DFT results

Crystal & Space group & Case & Theory & Remark & Result \\
\hline
AgCuGa2Se4 & I-4 & at 6 GPa & r2SCAN & without LO-TO splitting & highest zone-center phonon frequency 280 cm-1 \\
cubic PdCu3(100) on monoclinic yttrium niobate (010) & - & - & r²SCAN+rVV10 & this method failed a lab check: work of separation & work of separation 0.96 J/m² \\
rock-salt argentous fluoride & - & - & r2SCAN & - & colour CIELAB (L*) 45; colour CIELAB (a*) 1; colour CIELAB (b*) 4; colour CIELAB (C*) 4 \\
AmI3O9 & P21/c & - & r2SCAN & One structure of this formula that might lie lower, AmI3O9 (a second form in space group P2_1/c, with 52 atoms in its primitive cell), went uncalculated, so the energy above the hull may be too low & energy above hull 0.0 meV/atom \\
PdRb2F4 & P4/mmm & at 300 kelvin & r2SCAN & - & median free path (heat carriers) 8.2 nm; median speed (heat carriers) 1.6 km/s; median lifetime (heat carriers) 4.8 ps \\
SrLiC3O3N3 & C2/c & - & r²SCAN shifted to the HSE06 gap & - & refractive index at 589 nm (at 8° from c) 1.56; refractive index at 589 nm (along b) 1.93; refractive index at 589 nm (nearly perpendicular to the bc plane) 1.94 \\
MnCaRb2Br6 & R-3 & - & r²SCAN + spin-orbit coupling & - & magnetic anisotropy constant -0.0072 MJ/m³; magnetic anisotropy energy -0.015 meV per magnetic atom \\
Ga3Au3Se4Te2 & - & two-dimensional crystal & PBEsol+D3(BJ) & - & density of states within about 0.2 eV of the Fermi level 0.271 states/eV per atom \\
NpNa4O5 & I4/m & - & r²SCAN+rVV10 & - & free path beyond which half of the heat is carried at 300 K by the Boltzmann equation in r2SCAN 50.8 nm; share of the heat-carrying phonons' scattering that is by four-phonon collisions at 300 K by the Boltzmann equation in r2SCAN 13.6 % \\
AuPt3Sr2Sb4 & P-4m2 & - & r2SCAN & - & interband ε2 (3 eV) 9.3; interband ε2 (5 eV) 7.5 \\
Zn2Au3Pd7 & Fmmm & - & r2SCAN & - & colour CIELAB (L*) 81; colour CIELAB (a*) 1; colour CIELAB (b*) 5; colour CIELAB (C*) 5 \\
MnBaKO4 & Pnma & - & r²SCAN+U & - & Curie temperature 2.8 K; mean field temperature 4.3 K; Curie Weiss temperature 4.3 K; magnon bandwidth 2.5 meV \\
PdFe4W & F-43m & - & r2SCAN & - & mean Bader basin volume (W) 16.0 Å³; mean Bader basin volume (Fe) 10.9 Å³; mean Bader basin volume (Pd) 16.2 Å³ \\
C10H24AlN3 & P-1 & - & r²SCAN+rVV10 & - & energy above hull 193 meV/atom; cohesive energy 4.11 eV/atom; density 1.20 g/cm³ \\
TiBa2Se4 & P21/m & - & r²SCAN+rVV10 & - & rms displacement along one axis at 0 K (Ba) 0.043 Å; rms displacement along one axis at 0 K (Ti) 0.044 Å; rms displacement along one axis at 0 K (Se) 0.049 Å \\
IrPtSnSiSb & Cmc21 & - & r²SCAN+rVV10 & - & net magnetic moment 0.0 μB/atom \\
IrSn2–AlGaAs2(110) interface & - & - & r²SCAN with HSE06 band edges & this method failed its lab check & electron barrier 1.02 eV; hole barrier 0.72 eV \\
Sc2TaNbGe2 & P-4m2 & - & r2SCAN & - & magnetisation 0.12 T; spin polarisation at Fermi level 26 % \\
Mo3Ni2O8 & P63mc & - & r²SCAN+U and HSE06 & signs depend on the cell's orientation & piezoelectric strain coefficient (d15) 18.7 pC/N; piezoelectric strain coefficient (d31) 0.3 pC/N; piezoelectric strain coefficient (d33) 0.4 pC/N \\
InTiTe2 & P-3m1 & - & r²SCAN+rVV10 & - & plasma frequency 2.59 eV; rms Fermi velocity 4.44 ×10⁵ m/s; resistivity times mean free path 36.8 ×10⁻¹⁶ Ω m²; lowest plasma frequency 2.44 eV; highest plasma frequency 2.86 eV; resistivity times mean free path along best axis 34.4 ×10⁻¹⁶ Ω m² \\
AuCuPdNi & I-4m2 & - & r2SCAN & - & net magnetic moment 0.2 μB/atom \\
PuNiCl6 & C2/m & - & r²SCAN+U+rVV10 & - & electron mass (along a) 9.4 m_e \\
CuZr2Si4 & Cmcm & - & r²SCAN with the coupling to phonons & - & Sommerfeld coefficient γ in r2SCAN 5.37 mJ/(mol K²) \\
LuAg2ScO4 & P-3m1 & - & r2SCAN & - & mean Bader charge (Ag) 0.51 e; mean Bader charge (Lu) 2.17 e; mean Bader charge (Sc) 2.11 e; mean Bader charge (O) -1.32 e \\
Li5Fe3Sn2O10 & P-1 & - & r²SCAN+U & - & field gradient Vzz (Sn) 4.74 ×10²¹ V/m²; field gradient's asymmetry (Sn) 0.33 \\
AlZn2Rh & I-4m2 & - & r2SCAN & - & states at the Fermi level per eV per atom of its element (Rh 4d) 0.54; states at the Fermi level per eV per atom of its element (Zn 3d) 0.013; states at the Fermi level per eV per atom of its element (Al 3p) 0.37 \\
a-Si0.62N0.38 (2.821 g/cc) & - & - & r²SCAN with HSE06's shift & a learned potential made the glass; this method failed a lab check: refractive index & refractive index at 633 nm 3.060 \\
BaCoOsO6 & P312 & - & r²SCAN+U & - & electrons per atom (filled shells, O 2p) 4.9; band centre from the valence band top (filled shells, O 2p) -3.81 eV \\
Zn2Ca2Ge & C2/m & - & r2SCAN & - & interband ε2 (3 eV) 12; interband ε2 (5 eV) 4.2 \\
NbHf3C2N2 & P4/mmm & - & PET-OMat-S (machine-learned potential) & - & elastic constant C44 127.0 GPa; Poisson's ratio (Hill average) 0.239; longitudinal speed of sound in a polycrystal 6.294 km/s; transverse speed of sound in a polycrystal 3.685 km/s; elastic Debye temperature 533.5 K \\
HfPd9Sb2 & P4/mmm & - & r2SCAN & - & interband ε2 (0.5 eV) 38; interband ε2 (0.75 eV) 48; interband ε2 (1 eV) 40; interband ε2 (1.25 eV) 32; interband ε2 (1.5 eV) 24; interband ε2 (2 eV) 31 \\
Sc9ZrAl2 & P4/mmm & - & r2SCAN & - & net magnetic moment 0.0 μB/atom \\